{"compound": "Ti2CuSi2", "space_group": "C2/m", "method": "r²SCAN", "elastic constant (C11) [GPa]": 249, "elastic constant (C12) [GPa]": 129, "elastic constant (C13) [GPa]": 87.5, "elastic constant (C22) [GPa]": 228, "elastic constant (C23) [GPa]": 119, "elastic constant (C33) [GPa]": 277}
{"compound": "PdAu2Zn5", "space_group": "#139", "method": "r²SCAN", "elastic constant (C11) [GPa]": 193, "elastic constant (C12) [GPa]": 77.2, "elastic constant (C13) [GPa]": 127, "elastic constant (C33) [GPa]": 134, "elastic constant (C44) [GPa]": 71.8, "elastic constant (C66) [GPa]": 13.5}
{"compound": "C6H16CoN10O8", "space_group": "#2", "method": "r²SCAN+rVV10", "elastic constant (C24) [GPa]": -1.8, "elastic constant (C25) [GPa]": -6.7, "elastic constant (C26) [GPa]": -5.7, "elastic constant (C34) [GPa]": -10.3, "elastic constant (C35) [GPa]": -10.8, "elastic constant (C36) [GPa]": -5.1}
{"compound": "SnBi3", "space_group": "#166", "method": "r²SCAN+rVV10", "elastic constant (C11) [GPa]": 70.2, "elastic constant (C12) [GPa]": 26.7, "elastic constant (C13) [GPa]": 26.1, "elastic constant (C33) [GPa]": 32.6, "elastic constant (C44) [GPa]": 11.5, "elastic constant (C14) [GPa]": 9.0}
{"compound": "Ca2Ti6O11N2", "space_group": "Cm", "method": "r²SCAN", "elastic constant (C11) [GPa]": 150, "elastic constant (C12) [GPa]": 108, "elastic constant (C13) [GPa]": 72.0, "elastic constant (C22) [GPa]": 312, "elastic constant (C23) [GPa]": 95.1, "elastic constant (C33) [GPa]": 276}
{"compound": "Ba2Pt3Zn6", "space_group": "P-62m", "method": "r²SCAN", "elastic constant (C11) [GPa]": 104, "elastic constant (C12) [GPa]": 50.5, "elastic constant (C13) [GPa]": 41.2, "elastic constant (C33) [GPa]": 72.6, "elastic constant (C44) [GPa]": 17.9}
{"compound": "Hg2GeSiP4", "space_group": "I-4", "method": "r²SCAN", "elastic constant (C11) [GPa]": 120, "elastic constant (C12) [GPa]": 58.0, "elastic constant (C13) [GPa]": 62.3, "elastic constant (C33) [GPa]": 112, "elastic constant (C44) [GPa]": 56.9, "elastic constant (C66) [GPa]": 57.3}
{"compound": "Mg5Cu", "space_group": "#123", "method": "r²SCAN", "elastic constant (C11) [GPa]": 79.1, "elastic constant (C12) [GPa]": 27.1, "elastic constant (C13) [GPa]": 38.3, "elastic constant (C33) [GPa]": 52.4, "elastic constant (C44) [GPa]": 35.5, "elastic constant (C66) [GPa]": 28.2}
{"compound": "BaCuS3", "space_group": "#4", "method": "r²SCAN+rVV10", "elastic constant (C44) [GPa]": 15.4, "elastic constant (C55) [GPa]": 16.6, "elastic constant (C66) [GPa]": 14.4, "elastic constant (C15) [GPa]": 0.8, "elastic constant (C25) [GPa]": 3.2, "elastic constant (C35) [GPa]": -1.2}
{"compound": "K2CoO2", "space_group": "#14", "method": "r²SCAN+U", "elastic constant (C44) [GPa]": 11.2, "elastic constant (C55) [GPa]": 16.7, "elastic constant (C66) [GPa]": 17.5, "elastic constant (C15) [GPa]": 3.5, "elastic constant (C25) [GPa]": 7.2, "elastic constant (C35) [GPa]": 3.0}
{"compound": "Ba8SrPt4", "space_group": "#12", "method": "r²SCAN", "elastic constant (C44) [GPa]": 10.6, "elastic constant (C55) [GPa]": 5.5, "elastic constant (C66) [GPa]": 8.5, "elastic constant (C15) [GPa]": 1.6, "elastic constant (C25) [GPa]": 3.0, "elastic constant (C35) [GPa]": -0.4}
{"compound": "SrCuZnF6", "space_group": "C2", "method": "r²SCAN", "elastic constant (C11) [GPa]": 82.7, "elastic constant (C12) [GPa]": 30.9, "elastic constant (C13) [GPa]": 40.8, "elastic constant (C22) [GPa]": 97.2, "elastic constant (C23) [GPa]": 59.1, "elastic constant (C33) [GPa]": 94.2}
{"compound": "Y3CoSi2", "space_group": "#62", "method": "r²SCAN", "elastic constant (C11) [GPa]": 152, "elastic constant (C12) [GPa]": 55.1, "elastic constant (C13) [GPa]": 51.1, "elastic constant (C22) [GPa]": 138, "elastic constant (C23) [GPa]": 55.5, "elastic constant (C33) [GPa]": 100}
{"compound": "MnFeAl2", "space_group": "#123", "method": "r²SCAN", "elastic constant (C11) [GPa]": 176, "elastic constant (C12) [GPa]": 110, "elastic constant (C13) [GPa]": 87.7, "elastic constant (C33) [GPa]": 160, "elastic constant (C44) [GPa]": 117, "elastic constant (C66) [GPa]": 137}
{"compound": "CaY2Se2S2", "space_group": "P2/m", "method": "r²SCAN+rVV10", "elastic constant (C44) [GPa]": 32.7, "elastic constant (C55) [GPa]": 35.7, "elastic constant (C66) [GPa]": 39.3, "elastic constant (C15) [GPa]": -12.0, "elastic constant (C25) [GPa]": 7.9, "elastic constant (C35) [GPa]": -5.1}
{"compound": "Sc4GeAs3", "space_group": "Pm-3m", "method": "r²SCAN", "elastic constant (C11) [GPa]": 195, "elastic constant (C12) [GPa]": 35.6, "elastic constant (C44) [GPa]": 34.3}
{"compound": "Nb4V2Si5", "space_group": "#72", "method": "r²SCAN", "elastic constant (C44) [GPa]": 110, "elastic constant (C55) [GPa]": 133, "elastic constant (C66) [GPa]": 126}
{"compound": "Sr2RhAs", "space_group": "Amm2", "method": "r²SCAN+rVV10", "elastic constant (C11) [GPa]": 85.4, "elastic constant (C12) [GPa]": 15.9, "elastic constant (C13) [GPa]": 44.2, "elastic constant (C22) [GPa]": 79.0, "elastic constant (C23) [GPa]": 37.1, "elastic constant (C33) [GPa]": 76.7}
{"compound": "C14H6Cl2CuN2O8", "space_group": "#2", "method": "r²SCAN+rVV10", "elastic constant (C24) [GPa]": 1.5, "elastic constant (C25) [GPa]": 3.0, "elastic constant (C26) [GPa]": -1.5, "elastic constant (C34) [GPa]": 1.5, "elastic constant (C35) [GPa]": 1.7, "elastic constant (C36) [GPa]": 4.0}
{"compound": "Zn2PtO4", "space_group": "#95", "method": "r²SCAN", "elastic constant (C11) [GPa]": 259, "elastic constant (C12) [GPa]": 131, "elastic constant (C13) [GPa]": 148, "elastic constant (C33) [GPa]": 243, "elastic constant (C44) [GPa]": 68.6, "elastic constant (C66) [GPa]": 50.5}
{"compound": "Mn3Ge2", "space_group": "R-3m", "method": "r²SCAN", "elastic constant (C11) [GPa]": 171, "elastic constant (C12) [GPa]": 24.6, "elastic constant (C13) [GPa]": 21.0, "elastic constant (C33) [GPa]": 176, "elastic constant (C44) [GPa]": 65.3, "elastic constant (C14) [GPa]": -8.8}
{"compound": "NiIrSe4", "space_group": "#10", "method": "r²SCAN+rVV10", "elastic constant (C44) [GPa]": 41.0, "elastic constant (C55) [GPa]": 15.6, "elastic constant (C66) [GPa]": 24.2, "elastic constant (C15) [GPa]": 5.7, "elastic constant (C25) [GPa]": -4.4, "elastic constant (C35) [GPa]": 19.7}
{"compound": "C12H16F4O4", "space_group": "#2", "method": "r²SCAN+rVV10", "elastic constant (C44) [GPa]": 11.2, "elastic constant (C55) [GPa]": 9.2, "elastic constant (C66) [GPa]": 6.8, "elastic constant (C14) [GPa]": -0.9, "elastic constant (C15) [GPa]": -1.3, "elastic constant (C16) [GPa]": -0.8}
{"compound": "Sc2MgAg", "space_group": "#123", "method": "r²SCAN", "elastic constant (C11) [GPa]": 95.6, "elastic constant (C12) [GPa]": 61.0, "elastic constant (C13) [GPa]": 48.8, "elastic constant (C33) [GPa]": 79.1, "elastic constant (C44) [GPa]": 49.8, "elastic constant (C66) [GPa]": 54.9}
{"compound": "Ca6Ag5Bi", "space_group": "#71", "method": "r²SCAN", "elastic constant (C44) [GPa]": 20.1, "elastic constant (C55) [GPa]": 17.7, "elastic constant (C66) [GPa]": 24.7}
{"compound": "Fe8O9", "space_group": "P-1", "method": "r²SCAN+U", "elastic constant (C44) [GPa]": 68.8, "elastic constant (C55) [GPa]": 69.8, "elastic constant (C66) [GPa]": 63.0, "elastic constant (C14) [GPa]": -3.7, "elastic constant (C15) [GPa]": 5.4, "elastic constant (C16) [GPa]": 0.9}
{"compound": "Sr2Cu4SbAs3", "space_group": "#115", "method": "r²SCAN", "elastic constant (C11) [GPa]": 114, "elastic constant (C12) [GPa]": 57.6, "elastic constant (C13) [GPa]": 61.1, "elastic constant (C33) [GPa]": 121, "elastic constant (C44) [GPa]": 46.1, "elastic constant (C66) [GPa]": 33.6}
{"compound": "La2Pt", "space_group": "#62", "method": "r²SCAN", "elastic constant (C44) [GPa]": 20.0, "elastic constant (C55) [GPa]": 11.7, "elastic constant (C66) [GPa]": 18.8}
{"compound": "Hf3ZrPt4", "space_group": "#6", "method": "r²SCAN", "elastic constant (C46) [GPa]": 1.8}
{"compound": "PdAg2Au8", "space_group": "C2/m", "method": "r²SCAN", "elastic constant (C11) [GPa]": 193, "elastic constant (C12) [GPa]": 135, "elastic constant (C13) [GPa]": 116, "elastic constant (C22) [GPa]": 169, "elastic constant (C23) [GPa]": 136, "elastic constant (C33) [GPa]": 187}
{"compound": "Sr3Cu3(PO4)4", "space_group": "#14", "method": "r²SCAN", "elastic constant (C46) [GPa]": -0.4}
{"compound": "PdPtCuAg", "space_group": "#160", "method": "r²SCAN", "elastic constant (C11) [GPa]": 282, "elastic constant (C12) [GPa]": 134, "elastic constant (C13) [GPa]": 119, "elastic constant (C33) [GPa]": 272, "elastic constant (C44) [GPa]": 39.9, "elastic constant (C14) [GPa]": -8.9}